r2SCAN+U shifted to the HSE06 gap gives NaNiF3 in Cmcm a refractive index at 589 nm (along a) of 1.50, a refractive index at 589 nm (along b) of 1.48 and a refractive index at 589 nm (along c) of 1.49. When NaNiF3 (Pnma) is measured, the refractive index is 1.462 (at 589 nm).
SCAN+rVV10 gives Zr substituting for Ti (3-fold site) in Ti4W4C5 in R3m (1 in 8) (remark: doubtful: it includes the strain energy of another functional's geometry) a substitution energy of 0.36 eV.
r2SCAN meta-GGA gives Zr₁₂In₂BiSb in Fm-3, No. 202 a lattice constant a of 11.31 Å, a density of 7.590 g/cm³ and a mean distance to the nearest neighbour of 2.892 Å.
r2SCAN+rVV10 gives amorphous Ge32As28Se40 (remark: a learned potential made the glass) a density of 4.62 g/cm³.
r2SCAN meta-GGA predicts that Cr₂Mn₃Ga in P-3m1, No. 164 has a bulk modulus of 87 GPa.
r2SCAN meta-GGA gives Pa₂Co₆C in Fm-3m, No. 225 a nearest neighbours (Co–C) of 1.92 Å and a nearest neighbours (Pa–Co) of 2.71 Å.
HSE06 hybrid DFT predicts that Fe₂Co in I4/mmm, No. 139 (at 8 GPa) has a lowest optical phonon at the zone centre (negative if imaginary) of 266.4 cm⁻¹.
HSE06 hybrid DFT gives F on the N site next to P on the N site in GaN a metastable transition level above valence band (+2/+1) of 2.53 eV, a metastable transition level below conduction band (+2/+1) of 0.66 eV, a metastable transition level above valence band (+1/0) of 2.00 eV and a metastable transition level below conduction band (+1/0) of 1.19 eV.